Q: What does r2SCAN+rVV10 give for Au(100)/TlF₃(010) (remark: this method failed a lab check: work of separation)?
A: The work per unit area to separate the interface into two free surfaces is 0.860 J/m2.